Calculated properties

KFeH₄P₄O₁₄ [P1̄] by r2SCAN+U+rVV10 → theoretical density 2.76 g/cm^3, ΔE vs. competing phases -14 meV per atom